crystal & space group & method & Sommerfeld coefficient [mJ/(mol K²)] & expt. \\
\hline
rock salt NZr & Fm-3m & PBEsol with the coupling to phonons & 2.58 & Sommerfeld coefficient = 2.66 mJ/(mol K²) (nearly stoichiometric composition) \\